Computed values

When Hf2SnS6 [P-3m1, no. 164] is calculated with r²SCAN+rVV10, the net magnetization is 0.00 μB per atom.
When CsMnTiBr6 [P3m1, no. 156] is calculated with r²SCAN+U+rVV10, the theoretical band gap is 1.59 eV.
We ran r2SCAN on LuRuO4 [P2/c] and found that its site magnetic moment (max.) is 1.36 μB, its saturation magnetisation μ_0M_s is 0.00 T and its lowest energy among non-FM spin configurations, referenced to FM is -158 meV per magnetic atom.
When FeTaS4 [P-6m2, no. 187] (biaxial ε∥ = +4.5%, (0001) plane) is calculated with rev-vdW-DF2, the net magnetization is 0.26 μB per atom.
We ran r2SCAN on Cs2CdPtCl6 [I4/mmm] and found that its crystal density is 4.35 g/cm3, its formation energy with respect to competing phases is 79 meV atom⁻¹ and its cohesive energy is 3.10 eV per atom.
When 3C-silicon carbide (uniaxial [110] strain of +2.4%) is calculated with LDA, the theoretical minimum direct band gap is 4.317 eV. In experiments on unstrained SiC (cubic, F-43m), the smallest direct gap is 6.0 eV (300 K).
When ordered Cs0.5Rb0.5PbF3 [Pmc21, no. 26] is calculated with r2SCAN, the crystal density is 5.81 g/cm3 and the cohesive energy is 3.93 eV per atom.
We ran r2SCAN on Cs2Na3(CN2)2(N3) [Fmm2, no. 42] and found that its crystal density is 3.31 g/cm3 and its formation energy with respect to competing phases is 53 meV atom⁻¹.
We ran r²SCAN+D4 on B3N3Cl6 [R3, no. 146] and found that its net magnetization is 0.00 μB per atom.
When Na2HgO2 [I4/mmm, no. 139] is calculated with PBEsol (remark: doubtful), the shortest O nearest-neighbour distance is 1.989 Å and the d_max from O to its first coordination shell is 1.989 Å.
When Cs2LiBiBr6 [P-3m1, no. 164] (temperature: 300, bands: hse06, carriers: holes, doping: 19) is calculated with derived from HSE06 and from r²SCAN's bands fitted to HSE06's (with spin-orbit coupling), the theoretical band-gap energy (incl. SOC) is 3.04 eV.
When TiIrBe [P-62m] is calculated with PBE, the crystal density is 10.91 g/cm3, the formation energy with respect to competing phases is -125 meV atom⁻¹, the cohesive energy is 6.23 eV per atom and the Fermi-level density of states is 0.22 per eV per atom.